Calculations on ordered In0.5Al0.5P0.5Sb0.5 in P-4m2, #115 (in the unit cell of GaAlPSb) with DFT-LDA yield a theoretical Eg^dir of 0.237 eV. Calculations on Cu4ZnCdSn2S8 in C2 (-1% biaxial strain in the (001) plane) with DFT (PBEsol) (remark: doubtful: the gap is so narrow that the bands may be crossed or inverted) yield a theoretical Eg^dir of 0.063 eV. Calculations on B2AsBi in P-4m2, #115 (in the unit cell of B2AsSb) with MS2 yield a theoretical Eg^dir of 0.946 eV. Measurements on TiO2 (anatase, I41/amd) find a smallest direct gap of 3.5 eV. With hybrid DFT (HSE06), we obtain for baddeleyite-type TiO2 in P21/c a theoretical Eg^dir of 4.045 eV. Calculations on AlNbO4 in P2/c, #13 ((100)-plane biaxial strain: +1%) with SCAN0 yield a theoretical Eg^dir of 5.881 eV. With HSE06+D3(BJ), we obtain for alpha-Bi2SeO5 in Aem2 (-1.6% biaxial strain in the (100) plane) a theoretical Eg^dir of 4.081 eV. With DFT (r2SCAN), we obtain for RuGa2 in Fddd, #70 a theoretical Eg^dir of 1.133 eV. Calculations on BaY2O4 in Fd-3m (+2.25% biaxial strain in the (110) plane, other dimensions held) with revM11 yield a theoretical Eg^dir of 10.12 eV. With RS-DDH, we obtain for Pb3MgSe2Te2 in R3m, #160 a theoretical Eg^dir of 1.016 eV. Calculations on Cu2TiF6 in P-31m, #162 with hybrid DFT (HSE06) yield a theoretical Eg^dir of 2.014 eV. Calculations on GeAs4S7 in P-3m1, #164 (in the unit cell of GeSb4S7) with r²SCANh yield a theoretical Eg^dir of 1.177 eV. Calculations on a (010) slab of ordered Cd0.75Zn0.25S0.75Te0.25 in Cm, #8 (d_slab = 10.3 Å) with DFT-LDA yield a theoretical Eg^dir of 1.572 eV. With revTPSS, we obtain for RbKCdO2 in I4mm (+1.5% biaxial strain in the (001) plane) a theoretical Eg^dir of 1.780 eV. Calculations on ordered CdSnP0.5Sb1.5 in C2, #5 ((001)-plane biaxial strain: +1.2%) with hybrid DFT (HSE06) yield a theoretical Eg^dir of 0.241 eV. With TASK, we obtain for CaBiS2Br in C2/m, #12 ((010)-plane biaxial strain: +1%) a theoretical Eg^dir of 3.087 eV. Calculations on a (100) slab of Pb3CdS4 in Imm2, #44 (d_slab = 10.1 Å) with HSE12+SOC yield a theoretical Eg^dir of 1.599 eV. With GAM, we obtain for CdBe7S5Se3 in P3m1, #156 a theoretical Eg^dir of 2.235 eV. Calculations on KNa2Bi in Pmmn, #59 with HSE12s yield a theoretical Eg^dir of 0.317 eV. With r²SCAN+D3(BJ), we obtain for BiAsS3 in R3m, #160 (in the unit cell of BiAsSe3) a theoretical Eg^dir of 0.941 eV. Experiment gives SnS (orthorhombic, Pnma) at ambient pressure a smallest direct gap of 1.3 eV (bulk). Calculations on herzenbergite (SnS) (at 4.5 gigapascals) with hybrid DFT (HSE06) yield a theoretical Eg^dir of 1.129 eV. With DFT-LDA, we obtain for MgSc2HfO6 in R-3, #148 a theoretical Eg^dir of 4.638 eV. Calculations on Mg2FeH6 in Fm-3m (at 10 GPa) with B3LYP yield a theoretical Eg^dir of 4.685 eV. Calculations on Mg3Hg2ZnTe6 in P3m1, #156 with DFT-LDA yield a theoretical Eg^dir of 0.401 eV. Calculations on K3La3S3Te2Se in Cm, #8 with hybrid DFT (HSE06) yield a theoretical Eg^dir of 3.003 eV. With DD-r²SCANH, we obtain for GeH3Cl in Cmc21, #36 a theoretical Eg^dir of 8.153 eV. Measurements on bulk Ag2S (α, acanthite, P21/c) find a band gap of 0.9 eV (300 K, direct). Calculations on the (001) surface of Ag2S in P212121 (3.5 Å film) with PBEsol+D3 yield a theoretical Eg^dir of 0.829 eV. With DFT (r2SCAN), we obtain for pyrite-type GeN2 in Pa-3, #205 (at 10 gigapascals) a theoretical Eg^dir of 3.865 eV. With SCAN, we obtain for RbHgInF6 in P312 a theoretical Eg^dir of 3.520 eV. With rev-vdW-DF2, we obtain for H4CdO2F2 in C2/m, #12 (in the unit cell of H4NiO2F2) a theoretical Eg^dir of 3.952 eV. Calculations on PbCdSe2 in R3m with B1WC yield a theoretical Eg^dir of 2.013 eV. Calculations on AgTaO3 in Pm-3m, #221 with DD-r²SCANH yield a theoretical Eg^dir of 3.863 eV. With r²SCAN50, we obtain for MgInAlO4 in R3m, #160 a theoretical Eg^dir of 7.907 eV.